Calculated properties

We ran r2SCAN+rVV10 with HSE06 band edges on Li incorporated on the Cd sublattice (LiCd) in ordered Mg<sub>0.75</sub>Cd<sub>0.25</sub>Te in P-4m2 (defect formation energy minimized over growth conditions) (remark: further charges may be stable) and found that its formation energy with Fermi level in mid gap is 0.16 eV.
When the Mg self-interstitial (Mg<sub>i</sub>) in ordered Mg<sub>0.75</sub>Zn<sub>0.25</sub>O in Pm-3m (defect formation energy minimized over growth conditions) is calculated with r2SCAN with HSE06 band edges (remark: further charges may be stable), the formation energy with Fermi level in mid gap is 6.12 eV.